First-principles data

r²SCAN gives tetragonal Ga2Rh4FeY (space group P4/mmm, tetragonal) a total magnetic moment per atom of 0.56 μB/atom.

r²SCAN gives τ-Co21Ti2B6 a total magnetic moment per atom of 0.88 μB/atom.

HSEsol predicts that tetragonal ordered AlSb0.5As0.5 (space group P-4m2, tetragonal) has a total magnetic moment per atom of 0.00 μB/atom.

r²SCAN+rVV10 predicts that thortveitite-type V2Zn2O7 has a total magnetic moment per atom of 0.00 μB/atom.

r²SCAN+U predicts that monoclinic TiYSi2O7 (space group C2, monoclinic) has a total magnetic moment per atom of 0.09 μB/atom.

r²SCAN gives rhombohedral MgSc2O (space group R3m, rhombohedral) a total magnetic moment per atom of 0.00 μB/atom.

r²SCAN predicts that BaSr2IrO5 (space group Immm) has a total magnetic moment per atom of 0.00 μB/atom.

HSE gives orthorhombic HfPo2O6 (space group Immm, orthorhombic) a total magnetic moment per atom of 0.00 μB/atom.

r²SCAN gives Rh2O3(II)-type Al2O3 a total magnetic moment per atom of 0.00 μB/atom.

r²SCAN gives tetragonal AgBSe2 (space group I-42d, tetragonal) a total magnetic moment per atom of 0.00 μB/atom.

r²SCAN+rVV10 predicts that KTl2UCl8 (space group P2/m) has a total magnetic moment per atom of 0.08 μB/atom.

r²SCAN gives hexagonal Hf8KB18 (space group P6/mmm, hexagonal) a total magnetic moment per atom of 0.00 μB/atom.

r²SCAN+rVV10 gives tetragonal Zn2MgS3 (space group I-4m2, tetragonal) a total magnetic moment per atom of 0.00 μB/atom.

r²SCAN predicts that MnSiPO (space group Pmc21) has a total magnetic moment per atom of 0.00 μB/atom.

r²SCAN predicts that orthorhombic AlV3C (space group Cmcm, orthorhombic) has a total magnetic moment per atom of 0.00 μB/atom.

r²SCAN+U+rVV10 predicts that monoclinic Mn2AcI8 (space group C2/m, monoclinic) has a total magnetic moment per atom of 0.00 μB/atom.

r²SCAN predicts that hexagonal CuBaO2 (space group P6_3/mmc, hexagonal) has a total magnetic moment per atom of 0.25 μB/atom.

r²SCAN+U+rVV10 gives monoclinic ZrFeBr6 (space group C2/c, monoclinic) a total magnetic moment per atom of 0.00 μB/atom.

r²SCAN predicts that tetragonal Co3Ti2 (space group I4/mmm, tetragonal) has a total magnetic moment per atom of 0.63 μB/atom.

r²SCAN predicts that hexagonal Ni5Sc3La2 (space group P6_3/mmc, hexagonal) has a total magnetic moment per atom of 0.02 μB/atom.

HSE predicts that monoclinic Cu8NiCo (space group P2/m, monoclinic) has a total magnetic moment per atom of 0.30 μB/atom.

r²SCAN+U gives BeMnFeO4 (space group Pnma) a total magnetic moment per atom of 0.00 μB/atom.

r²SCAN+rVV10 predicts that monoclinic Tc3K2S6 (space group C2/c, monoclinic) has a total magnetic moment per atom of 0.00 μB/atom.

r²SCAN gives orthorhombic Al3Pt2V (space group P2_12_12_1, orthorhombic) a total magnetic moment per atom of 0.00 μB/atom.